Calculated properties

zinc-blende GaP [F-43m], O on P's site next to Te on P's site by DFT (r2SCAN) (remark: the host may rearrange around O_P–Te_P(0)) -> metastable transition level above valence band (+1/0) 0.29 eV
Ba1 Cu1 O7 P2 [P-1] by r²SCAN+U -> largest spin moment within a sphere 0.75 μB
LiTi2I6 [P-1] by r²SCAN+U+rVV10 -> hole density of states mass 8.8 m_e, effective density of valence states at 300 K 6.6e+20 per cm³, distance to the next valence band of its spin 0.04 eV
Cd31 S8 Se24 Sn1 [P1] by HSEsol -> volume 27.3 Å³ per atom
Co1 Si3 Y3 [C2/m] by hybrid DFT (HSE06) -> calculated band gap 0.00 eV
Ba2 La1 O6 Rh1 [Fm-3m] by DFT (r2SCAN) -> unscreened plasma energy of free electrons 1.60 eV, lowest plasmon 0.79 eV, width of clear window above plasmon 0.50 eV, sunlight absorbed by an opaque piece 80 %, daylight through a 10 nm film 78 %, mean interband ε2 from 800 to 2500 nm 0.59
Cl1 I1 Pt1 Te1 [P21/m] by r²SCAN+rVV10 -> energy above hull 1 meV/atom, cohesive energy 3.32 eV/atom, density 7.76 g/cm³, formation energy with spin-orbit coupling -0.443 eV/atom
In3 Sc1 Se6 Y2 [C2/m] by r²SCAN+rVV10 -> highest phonon frequency 256 cm-1, highest longitudinal phonon frequency at gamma 256 cm-1, mean phonon frequency 115 cm-1, Debye temperature of the mean phonon frequency 220 K, widest phonon gap 0 cm-1, zero point energy 21.3 meV/atom
Mg2 Ni2 Sr1 [I4/mmm] by DFT (r2SCAN) -> electrons per atom (filled shells, Ni 3d) 9.1, band centre from the Fermi level (filled shells, Ni 3d) -1.44 eV
fcc Au(100) on tetragonal SnO(001) by r²SCAN+rVV10 -> shortest distance across 2.58 Å, interface dipole 1.23 eV
ScZrAl2 [P4/mmm] by DFT (r2SCAN) -> plasma frequency 4.33 eV, rms Fermi velocity 4.25 ×10⁵ m/s, resistivity times mean free path 12.7 ×10⁻¹⁶ Ω m², lowest plasma frequency 3.76 eV, highest plasma frequency 4.59 eV, resistivity times mean free path along best axis 11.3 ×10⁻¹⁶ Ω m²
Ag4 Ga2 In2 Mg3 [P-3m1] by DFT (r2SCAN) -> reflectance (450 nm) 71 %, reflectance (550 nm) 70 %, reflectance (633 nm) 67 %, reflectance (650 nm) 69 %